CsLa2CuTeS3 (Cmcm) by r2SCAN+rVV10 => E<sub>form</sub> -1.85 eV per atom
YAG (Y<sub>3</sub>Al<sub>5</sub>O<sub>12</sub>), Cr atom occupying an Y lattice site, Δμ at the growth limit of lowest defect ΔH<sub>f</sub> by r2SCAN with HSE06 band edges (remark: further charges may be stable) => defect formation energy at mid-gap 1.77 eV
Ba2Cu2GaF12 (P-1) by HSE => calculated band gap E<sub>g</sub> 0.80 eV
MgNiPtO<sub>4</sub> (Imma, orthorhombic) by r2SCAN+U => antiferromagnetic ordering temperature 14 K, mean-field ordering temperature 27 K, Weiss constant θ -0.49 K, width of the magnon spectrum 16 meV, highest magnon speed 2.3 km/s, slowest spin-wave velocity v<sub>sw</sub> 0.82 km/s
Fe<sub>3</sub>Ir (P4/mmm, tetragonal) by r²SCAN => logarithmic volume derivative of the magnetic moment 0.41, K 217 GPa
CrNi<sub>14</sub>Ir (Amm2, orthorhombic) by r²SCAN => magnetic moment per atom 0.79 μ_B/atom
Sc<sub>2</sub>W<sub>3</sub>O<sub>12</sub> (P2/c, monoclinic) by r²SCAN => m<sub>e</sub>* (10° from c*) 4.5 m₀, electron effective mass at 10° from the a axis 7.2 m₀, electron m* (∥ b) 13 m₀
ScCuSi (P-62m, hexagonal) by r²SCAN => √⟨u_c²⟩ of Sc at 298 K 0.070 Å, r.m.s. amplitude of thermal vibration of Sc transverse to the c-axis at T = 298 K 0.073 Å, √⟨u_c²⟩ of Cu at 298 K 0.089 Å, r.m.s. amplitude of thermal vibration of Cu transverse to the c-axis at T = 298 K 0.079 Å, √⟨u_c²⟩ of Si at 298 K 0.066 Å, r.m.s. amplitude of thermal vibration of Si transverse to the c-axis at T = 298 K 0.074 Å
MgAl<sub>2</sub>S<sub>4</sub> (R-3m, rhombohedral), temperature: 600 K by r2SCAN+rVV10 => median MFP of heat-carrying phonons 25 nm, median group velocity of heat-carrying phonons 3.2 km/s, τ<sub>median</sub> of heat-conducting phonons 6.0 ps
Ti<sub>3</sub>MoRuCo (P4mm, tetragonal), neutral Co antisite on the Ru site, 24-atom supercell, referenced to the pure elements by WC (remark: doubtful: it includes the strain energy of another functional's geometry) => formation enthalpy 0.78 eV
ordered Sr<sub>0.25</sub>Ca<sub>0.75</sub>Te (Cmmm, orthorhombic) by r2SCAN+rVV10 shifted to the HSE06 gap => calculated absorption onset energy minus bandgap 1.00 eV, photon energy hν at the 10 per micron onset of direct absorption 3.42 eV, optical absorption coefficient for vertical transitions at a wavelength of 589 nm 0.00 per μm, limiting efficiency of a 0.5-micrometre-thick solar cell based on the direct absorption spectrum 1.6 %
GaAl7O12 (R-3), interstitial Al by HSE (remark: further charges may be stable) => lattice reorganization energy λ (h⁺ capture, initial q = +2) 2.65 eV, average phonon energy ⟨ħω⟩ for hole trapping at a defect of charge +2 53 meV, HR factor S, lower limit (h⁺ capture, charge state +2) 50.2, classical hole capture barrier from the configuration coordinate diagram (initial charge +2) 1.01 eV, emission maximum assuming radiative hole capture by a center of charge +2 3.27 eV
AgGaNb<sub>2</sub>S<sub>5</sub> (P2<sub>1</sub>/m, monoclinic) by r2SCAN+rVV10 => calculated band gap E<sub>g</sub> 0.00 eV
Cs<sub>7</sub>Fe<sub>4</sub>S<sub>8</sub> (Cc, monoclinic) by r2SCAN+rVV10 => DOS effective mass m<sub>d</sub>* of the conduction band 13 m₀, effective conduction band density of states (300 K) 1.1e+21 cm⁻³, energy separation to the next conduction band of the same spin 0.00 eV, separation between E<sub>c</sub>↑ and E<sub>c</sub>↓ 0.51 eV, hole DOS mass m<sub>dh</sub> 13 m₀, effective density of states in the valence band at 300 K 1.2e+21 cm⁻³
Pb<sub>2</sub>Cr<sub>3</sub>As<sub>2</sub>O<sub>2</sub> (I-4m2, tetragonal), (001) biaxial strain, ε = -1% by GGA-PBEsol => magnetic moment per atom 0.38 μ_B/atom
amorphous Sb36Ge24Te40 by r2SCAN with HSE06's shift (remark: a learned potential made the glass) => RI at 1550 nm 5.398
chalcopyrite AgInTe<sub>2</sub>, Mg atom occupying an In lattice site by r2SCAN+rVV10 with HSE06 band edges => (0/-) thermodynamic transition level above the valence band edge 0.03 eV, (0/-) thermodynamic transition level below the conduction band edge 0.96 eV
MnCr<sub>2</sub>IrO<sub>8</sub> (Cmmm, orthorhombic) by HSE => calculated band gap E<sub>g</sub> 0.00 eV
URe<sub>2</sub> (Cmcm, orthorhombic) by r²SCAN => Re(ε) at 633 nm -2.5, ε″(633 nm) 38
La<sub>2</sub>RhGe (P2<sub>1</sub>/m, monoclinic) by r²SCAN => ρ × λ (worst axis) 59.9 ×10⁻¹⁶ Ω m²
Bi<sub>2</sub>MgSnO<sub>6</sub> (R3, rhombohedral) by HSEsol => magnetic moment per atom 0.00 μ_B/atom
Sr<sub>2</sub>PdCu<sub>2</sub> (C2/c, monoclinic) by r²SCAN => reflectance at a wavelength of 450 nm 44 %, reflectance at a wavelength of 550 nm 47 %, reflectance at a wavelength of 633 nm 51 %, reflectance at a wavelength of 650 nm 52 %
Rb<sub>4</sub>NaTl<sub>3</sub>Br<sub>8</sub> (R-3m, rhombohedral) by r2SCAN+rVV10 => E<sub>form</sub> -1.54 eV per atom
Na<sub>7</sub>Co<sub>2</sub>O<sub>6</sub> (Cc, monoclinic) by r2SCAN+U shifted to the HSE06 gap => calculated absorption onset energy minus bandgap 0.37 eV, photon energy hν at the 10 per micron onset of direct absorption 4.45 eV, optical absorption coefficient for vertical transitions at a wavelength of 589 nm 0.00 per μm, limiting efficiency of a 0.5-micrometre-thick solar cell based on the direct absorption spectrum 7.9 %